HSE06 hybrid DFT predicts that NdHO (F-43m, #216) (remark: 4f levels left out) has a computed band-gap energy of 4.63 eV.

r2SCAN+rVV10 predicts that SnCdBrCl$_3$ (Cmcm, #63) has a ΔH$_f$ of -1.14 eV atom⁻¹.